Simulation summary

DFT (PBE) gives BaCaNb2O6 (space group P4/mmm) a volume of the unit cell (10 atoms) of 137.0 Å³ and a volume per atom of 13.70 Å³.